Calculated properties

compound  space group  method  result
tantalum digermanide  Pnma, no. 62  SCAN  unit cell volume (Z = 4) 198.9 Å³
KMgSb (potassium magnesium antimonide)  P6_3/mmc, no. 194  WC  unit cell volume (6 atoms) 202.2 Å³
Zn5S3Se2  R3m, no. 160  MACE-MPA-0 (machine-learned potential)  unit-cell volume (hexagonal axes) 647.3 Å³; number of atoms in the cell 30; volume per atom 21.58 Å³
CdPbSTe  R3m, no. 160  r²SCAN  cell volume V (hexagonal axes) 326.1 Å³; number of formula units Z 3; volume per atom 27.17 Å³
Hg2SSe  P3m1, no. 156  revTPSS  unit cell volume 113.1 Å³; number of formula units Z 1
MgGa2As2O7  R32  PBEsol  cell volume V (hexagonal axes) 492.5 Å³; number of formula units Z 3
Y-Pd-Sn compound Y3Pd2Sn3  Cmcm, no. 63  r²SCAN  unit cell volume 753.6 Å³; number of formula units Z 4
Nb-Ru-Sn compound Nb6RuSn  Pm-3, no. 200  r²SCAN  unit cell volume (Z = 1) 142.2 Å³
hafnium(IV) silicate  Cmmm, no. 65  PET-OMAD-S+D3(BJ) (machine-learned potential)  unit cell volume (Z = 2) 119.8 Å³
Pt3RhTe8 (platinum rhodium telluride)  R-3m, no. 166  r2SCAN+rVV10  volume of the unit cell (hexagonal axes, Z = 3) 972.0 Å³
alpha-ditantalum carbide  -  PBEsol  cell volume 40.83 Å³; number of atoms in the cell 3
Ba(VO)2(AsO4)2  Cc, no. 9  r2SCAN+U  unit cell volume 1573 Å³; number of formula units Z 8
Ag-In compound AgIn3  P-3m1, no. 164  PBE+D3(BJ)  volume of the unit cell (4 atoms) 93.66 Å³
La-Sc-Ti-Ir compound LaScTiIr2  I-4m2, no. 119  r2SCAN+D3(BJ)-ATM  unit-cell volume (Z = 2) 207.8 Å³
RbKAuAs  Ama2  PBEsol  unit-cell volume (Z = 4) 485.6 Å³; volume per atom 30.35 Å³
Bi2FeRuO6 (bismuth iron ruthenium oxide)  R3, no. 146  PET-OMat-S (machine-learned potential)  unit cell volume (hexagonal axes, Z = 3) 397.0 Å³